Computed values

* m-hafnium oxide, Lu_Hf-Sr_Hf associate: HSE06 (remark: shallow levels aren't counted) lowest stable charge -3 e